{"formula": "a-SiTiOx (Si:Ti = 75:25)", "xc": "r²SCAN+rVV10", "remark": "a learned potential made the glass; this method failed its lab check; its conductivities tend to be low", "thermal conductivity at 600 K from Allen-Feldman theory [W/(m K)]": 1.06}